Computed values

formula & space group & method & conventional cell volume [Å³] & number of formula units Z \\
\hline
Y2Sc2SnSiO & P4/nmm & DFT-r2SCAN & 292.9 & 2 \\